Within r²SCAN+rVV10, MgHgSe2 (#122) is found to have a field gradient Vzz (Mg) of -0.20 ×10²¹ V/m², a field gradient's asymmetry (Mg) of 0.00, a quadrupole coupling size (Mg) of 0.979 MHz, a highest NQR line (Mg) of 0.294 MHz, a field gradient Vzz (Se) of -12.9 ×10²¹ V/m² and a field gradient's asymmetry (Se) of 0.83.
Within r²SCAN+U shifted to the HSE06 gap, TlMgCrF6 (#46) is found to have an onset of direct absorption at 1 per μm of 6.08 eV, a calculated onset above band gap of 0.64 eV, an onset of direct absorption at 10 per μm of 7.35 eV, a direct absorption at 589 nm of 0.00 per μm and an efficiency of an ideal solar cell 0.5 μm thick by direct absorption of 0.0 %.